{"formula": "ZnGeO3", "sg": "C2/c", "xc": "DFT (r2SCAN)", "mean distance from Zn to its 6 nearest neighbours [Å]": 2.127}